PBEsol predicts that ruthenium germanide (RuGe₂) (C2/m, No. 12) has a lowest optical phonon at the zone centre (negative if imaginary) of 120.6 cm⁻¹.

N12 predicts that intermetallic Rh₂PtAl (P4/mmm, No. 123) has a lowest optical phonon at the zone centre (negative if imaginary) of 133.6 cm⁻¹.